Calculated properties

SexFe1−xO2 (x = 0.875) (P42/mbc), randomly mixed alloy / r²SCAN+rVV10 (remark: The cell didn't keep the structure that is given, since its atoms moved up to 1.5 Å from their sites and it was strained by 6%, so its values are those of a distorted form) / mean bond length d_av(Se–O) 1.78 angstrom / mean bond length d_av(Fe–O) 1.86 angstrom